r²SCAN gives Zr5C4N in R-3m an ω_p of 3.9 eV, an rms Fermi velocity of 0.66 ×10⁶ m/s, a N(E_F) for both spins of 0.17 per eV per atom, an electron-phonon coupling parameter λ_ep of 0.37, an electron-phonon coupling parameter for transport of 0.41 and an energy below which phonons contribute 50% of the transport coupling constant λ_tr of 54 meV.
r²SCAN gives monoclinic Pt3Si an ω_p of 2.3 eV, an rms Fermi velocity of 0.45 ×10⁶ m/s, a ħω_ln of 11 meV, an Allen–Dynes root-mean-square phonon frequency ω_2 of 16 meV, a λ⟨ω²⟩ of 31 meV² and a phonon energy at which the cumulative electron-phonon coupling λ(ω) reaches half its total of 11 meV.
r²SCAN predicts that LaIrGe3 in I4mm has an ω_p of 3.8 eV, an rms Fermi velocity of 0.63 ×10⁶ m/s, a N(E_F) for both spins of 0.28 per eV per atom, an electron-phonon coupling parameter λ_ep of 0.33, an electron-phonon coupling parameter for transport of 0.32 and an energy below which phonons contribute 50% of the transport coupling constant λ_tr of 14 meV.
PBEsol gives BaCr2As2 in I4/mmm a plasma energy of the carriers of each spin of 2.1 eV, a density of states at the Fermi level per spin of 0.35 per eV per atom, an EPC constant λ (each spin) of 0.53 and a transport EPC parameter in each spin channel of 0.52.
r²SCAN gives CsCl-type TmCd in Pm-3m an ω_p of 4.8 eV, an rms Fermi velocity of 0.58 ×10⁶ m/s, a ħω_ln of 9.6 meV, an Allen–Dynes root-mean-square phonon frequency ω_2 of 11 meV, a λ⟨ω²⟩ of 42 meV² and a phonon energy at which the cumulative electron-phonon coupling λ(ω) reaches half its total of 11 meV.
r²SCAN predicts that Ti5CN4 in Immm has an a-axis plasma energy of 6.6 eV, a ħω_p,b of 7.1 eV and a ħω_p,c of 6.4 eV.
r²SCAN predicts that Ta3Ga2 in P4/mbm has an ω_p of 3.9 eV, an rms Fermi velocity of 0.57 ×10⁶ m/s, a N(E_F) for both spins of 0.29 per eV per atom, an electron-phonon coupling parameter λ_ep of 0.22, an electron-phonon coupling parameter for transport of 0.23 and an energy below which phonons contribute 50% of the transport coupling constant λ_tr of 14 meV.
r²SCAN gives MgNb2B6 in P6/mmm an ω_p of 4.5 eV, an rms Fermi velocity of 0.64 ×10⁶ m/s, a N(E_F) for both spins of 0.17 per eV per atom, an electron-phonon coupling parameter λ_ep of 0.31, an electron-phonon coupling parameter for transport of 0.31 and an energy below which phonons contribute 50% of the transport coupling constant λ_tr of 29 meV.
r²SCAN predicts that Pd7Ga3 in C2/m has an ω_p of 3.9 eV, an rms Fermi velocity of 0.54 ×10⁶ m/s, a N(E_F) for both spins of 0.29 per eV per atom, an electron-phonon coupling parameter λ_ep of 0.25, an electron-phonon coupling parameter for transport of 0.25 and an energy below which phonons contribute 50% of the transport coupling constant λ_tr of 11 meV.
PBEsol + spin-orbit coupling gives Zr5Sb3As in P63/mcm an a-axis plasma energy of 2.7 eV and a ħω_p,c of 3.7 eV.
r²SCAN predicts that PaO2 in Fm-3m has an ω_p of 3.2 eV, an rms Fermi velocity of 0.28 ×10⁶ m/s, a N(E_F) for both spins of 0.63 per eV per atom, an electron-phonon coupling parameter λ_ep of 0.37, an electron-phonon coupling parameter for transport of 0.38 and an energy below which phonons contribute 50% of the transport coupling constant λ_tr of 44 meV.
PBEsol + spin-orbit coupling gives Hf3C2N in Immm an ω_p of 5.7 eV, an rms Fermi velocity of 0.89 ×10⁶ m/s, a N(E_F) for both spins of 0.19 per eV per atom, an electron-phonon coupling parameter λ_ep of 0.34, an electron-phonon coupling parameter for transport of 0.40 and an energy below which phonons contribute 50% of the transport coupling constant λ_tr of 27 meV.